Computed values

[r2SCAN+rVV10, against HSE06's band edges] AuCsTe (space group Pmma), Au vacancy defect: acceptor ionisation energy (EA − EV) = 0.57 eV, deepest defect transition level, from the nearer of the VBM and CBM = 0.57 eV
[r2SCAN, against HSE06's band edges] Al4O7Sr (space group C2/c), K at the Sr position: acceptor ionisation energy (EA − EV) = 1.07 eV, deepest defect transition level, from the nearer of the VBM and CBM = 1.07 eV
[r2SCAN, against HSE06's band edges] 24R-SiC (space group R3m), Zn on Si's site: acceptor ionisation energy (EA − EV) = 0.95 eV, deepest defect transition level, from the nearer of the VBM and CBM = 1.10 eV
[r2SCAN, against HSE06's band edges] O9V2Zn4 (space group P21), Na at the Zn position: acceptor ionisation energy (EA − EV) = 0.85 eV, deepest defect transition level, from the nearer of the VBM and CBM = 0.85 eV